{"formula": "hexagonal Zr₂BTe", "sg": "No. 194", "case": "Br_Te center, Br doping level: 12.5%", "xc": "PBEsol+SOC", "DOS near E_F (about ±0.4 eV) [states/eV per atom]": 0.441}
{"formula": "orthorhombic HfMoZrCN₂", "sg": "No. 63", "case": "under 4 GPa pressure", "xc": "PBEsol", "DOS near E_F (about ±0.4 eV) [states/eV per atom]": 0.519}
{"formula": "MnAl", "sg": "P4/mmm", "case": "Bi substituting for Mn, 25% Bi", "xc": "PBEsol", "DOS near E_F (about ±0.4 eV) [states/eV per atom]": 0.661, "spin polarisation of the electronic states near the Fermi level [%]": -34.64, "net spin magnetic moment per cell [μB]": 7.72, "maximum atom-resolved spin moment [μB]": 2.812}
{"formula": "trigonal Sc₃NiGa₃Ge₂", "sg": "No. 157", "xc": "r2SCAN-L", "DOS near E_F (about ±0.4 eV) [states/eV per atom]": 0.488}
{"formula": "orthorhombic Nb₄W₂Si₃Ge", "sg": "No. 38", "xc": "r2SCAN+SOC", "DOS near E_F (about ±0.4 eV) [states/eV per atom]": 0.556}
{"formula": "Zr2VAl3", "sg": "R-3m", "case": "neutral V vacancy, 24-atom cell", "xc": "PBEsol", "DOS near E_F (about ±0.4 eV) [states/eV per atom]": 0.893}
{"formula": "hexagonal ScV₂B₆", "sg": "No. 194", "xc": "HSE06", "DOS near E_F (about ±0.4 eV) [states/eV per atom]": 0.215}
{"formula": "trigonal RuCoCu₂Al₆", "sg": "No. 156", "xc": "PBEsol", "DOS near E_F (about ±0.4 eV) [states/eV per atom]": 0.396}
{"formula": "orthorhombic Cu₃Ag₃Al₂", "sg": "No. 25", "case": "superlattice period 1 + 1", "xc": "r2SCAN", "DOS near E_F (about ±0.4 eV) [states/eV per atom]": 0.299}
{"formula": "tetragonal Ru₁₂AlSi₃", "sg": "No. 123", "case": "with the lattice vectors of Ni₁₂AlSi₃", "xc": "HSE06", "DOS near E_F (about ±0.4 eV) [states/eV per atom]": 0.775}
{"formula": "tetragonal MgCdRh₈Zn₄Si₂", "sg": "No. 139", "case": "sheared by +4.5% between the [001] and [100] axes", "xc": "HSE06", "DOS near E_F (about ±0.4 eV) [states/eV per atom]": 0.251, "strain energy [meV atom⁻¹]": 8.820, "shear stress component [GPa]": 4.530}
{"formula": "orthorhombic Ag₂CoGeSe₄", "sg": "No. 31", "xc": "BLYP", "remark": "not the ground state", "DOS near E_F (about ±0.4 eV) [states/eV per atom]": 0.468, "spin polarisation of the electronic states near the Fermi level [%]": -44.25, "maximum atom-resolved spin moment [μB]": 2.048}
{"formula": "cubic MgScNiCu", "sg": "No. 216", "xc": "AM05", "DOS near E_F (about ±0.4 eV) [states/eV per atom]": 0.668}
{"formula": "Mg4La2RhAg", "sg": "Amm2", "case": "Ca substituting for La (13-fold site), 1 in 8", "xc": "PBEsol", "DOS near E_F (about ±0.4 eV) [states/eV per atom]": 0.603}
{"formula": "tetragonal U₂Rh₂In", "sg": "No. 127", "case": "Pt_Rh center, Pt doping level: 12.5%", "xc": "PBEsol", "DOS near E_F (about ±0.4 eV) [states/eV per atom]": 2.268, "spin polarisation of the electronic states near the Fermi level [%]": 51.27, "net spin magnetic moment per cell [μB]": 10.98, "maximum atom-resolved spin moment [μB]": 1.262}
{"formula": "orthorhombic TaVFe", "sg": "No. 74", "xc": "PBEsol", "DOS near E_F (about ±0.4 eV) [states/eV per atom]": 1.179, "Voigt–Reuss–Hill shear modulus [GPa]": 87.01, "Hill Young's modulus E_H [GPa]": 233.7, "polycrystalline Poisson's ratio ν (Hill average)": 0.343, "polycrystalline longitudinal sound velocity [km s⁻¹]": 5.539, "shear sound speed (polycrystalline) [km s⁻¹]": 2.707}